Simulation summary

At the r²SCAN+rVV10 level, AlAs (110) on an InGaAs2 (112) [zincblende (110)] substrate (remark: not checked against measurements) shows a valence offset (film less substrate) of -0.72 eV and a conduction offset (film less substrate) of 0.71 eV.